Simulation summary

Within DFT (LDA), Se substituting for Ga in hexagonal YGaO3 [P63cm] (1 in 6) is found to have a total spin magnetic moment of the cell of 0.970 μB. monoclinic PtHfTeSe₆ [#10] was studied in r²SCAN+rVV10, where its crystallographic density D_x equals 7.22 g/cm^3 and its cohesive energy equals 4.12 eV per atom. Within DFT-r2SCAN, monoclinic Bi₂RuO₆(201̄) [#12] (terminated by O over O, O and RuO, from the bulk band edges) is found to have a conduction band minimum below the vacuum level of 5.6 eV. monoclinic Cd₅(BO₃)₃Cl [#8] was studied in DFT-r2SCAN, where its electron Fröhlich parameter α_e equals 2.50, its polaron binding energy for electrons equals 103 meV, its polaron effective mass m*_p (electron) equals 0.61 m_0, its Fröhlich polaron coupling constant for holes equals 9.88 and its effective LO phonon energy ħω_LO equals 40 meV.